First-principles data

- LiTl2InCl6 in Fm-3m: r2SCAN+rVV10 hydrostatic pressure coefficient of the energy gap 61.2 meV/GPa, calculated volume deformation potential of the band gap a_V -1.95 eV, calculated V(∂E_g^dir/∂V) -2.00 eV, modulus of hydrostatic compression 31.8 GPa
- SrAlF6 in R-3m: r2SCAN saturation magnetic polarisation J_s 0.12 T, spin polarization of the density of states at the Fermi level -100 %
- a-Zn27.5Sn12.5Ga3O57: r2SCAN+rVV10 (remark: a learned potential made the glass) volumetric mass density 5.98 g/cm^3
- Ca3ZnO4 in Pmn2_1, mobile holes (h⁺): r2SCAN with spin–orbit coupling thermopower S with 1e+18 carriers/cm³ at 600 K 787 uV/K, thermopower S with 1e+19 carriers/cm³ at 600 K 589 uV/K, thermopower S with 1e+20 carriers/cm³ at 600 K 390 uV/K, thermopower S with 1e+21 carriers/cm³ at 600 K 186 uV/K
- K3NaMg2F9 in P-3m1: r2SCAN K 3p PDOS per atom integrated over occupied states 6.0, band center ε_3p − E_F of occupied K states -9.47 eV, F 2p PDOS per atom integrated over occupied states 5.8, band center ε_2p − E_F of occupied F states -1.14 eV
- KInBr4 in Pnna: r2SCAN+rVV10 (remark: without LO-TO splitting) top zone-centre optical mode 247 1/cm
- HfZrN in P3m1, fluorine incorporated on the nitrogen sublattice, sublattice concentration 1/9: r2SCAN density of states within about 0.4 eV of the Fermi energy 0.614 states/eV per atom
- Ag3OF in P2_1/c: r2SCAN V/N 15 Å^3/atom